Calculated properties

Within BEEF-vdW, the (100) face of Ag2InGaTe4 (I-42m) (thickness t = 15.7 Å) is found to have a surface EA of 4.2 eV.

SrCrFeP2 (I-4m2) was studied in r2SCAN, where its ΔEf equals -0.8 eV per atom.

LaCo2SiGe (I4mm) was studied in r2SCAN+rVV10, where its density of electronic states g(E) within roughly 0.2 eV on either side of the Fermi level equals 0.623 states/eV per atom.

Within r2SCAN+rVV10 with HSE06 band edges, cubic InP (111)B with a rhombohedral InSe (0001) overlayer is found to have a hole barrier from InSe into InP of 0.462 eV and an electron barrier from InP into InSe of 0.204 eV.

Cs3Sc3PaSe8 (R-3m) was studied in r2SCAN+rVV10, where its cesium 5p occupation number per atom equals 6.0, its cesium 5p band centre (filled states only, valence band top at zero) equals -9.92 eV, its scandium 3d occupation number per atom equals 1.6, its protactinium 6d occupation number per atom equals 2.5, its protactinium 5f occupation number per atom equals 1.8 and its protactinium 5f band centre (filled states only, valence band top at zero) equals -1.05 eV.

Within r2SCAN+rVV10 shifted to the HSE06 gap, C12H32Br2CoO10 (P-1) is found to have a n∞ of 1.53, an electronic part of the relative permittivity (εel) of 2.33, a n(589 nm) of 1.54, a long-wavelength birefringence of 0.050, a Δn at 589 nm of 0.052 and an Abbe value of 79.

Within r2SCAN, ScMg2Sb (P4/mmm) is found to have a NN Mg–Mg separation of 3.09 Å and a shortest Sc–Sb distance of 3.09 Å.

Within r2SCAN, Pb4Cu4TeSSe4 (P-1) ((100) plane strained biaxially by +1.2%) is found to have a cell parameter a of 6.561 Å, a unit-cell parameter b of 7.488 Å, a cell length c of 8.256 Å, a ρ of 7.708 g/cm³, an average nearest-neighbour interatomic distance of 2.585 Å and a minimum first-shell distance around Te of 2.692 Å.